Calculated properties

r2SCAN+rVV10 predicts that the (1-11) surface of C18H20CuN4O6 [P-1] (ending in H over OH4, from the bulk band edges) has a surface ionization potential (IP) of 5.54 eV.
DFT-r2SCAN gives the (011) surface of ZrWMo [Imma] a work function φ of 3.06 eV.